DFT results

Crystal, Symmetry, Case, Theory, γ_surf [J/m2]
B₃₄O₉S₂₈, #143, (0001) slab, r2SCAN+rVV10, 0.14
Nb-Pt-Au compound NbPtAu, #63, "(010) slab, 14.9 Å thick", r2SCAN, 2.55
Sr-Ag-Sn compound Sr₂Ag₆Sn, #164, "(101̄0) slab, 10.3 Å thick", r2SCAN, 0.71
γ-CuI, #216, (211) slab, r2SCAN+rVV10, 0.30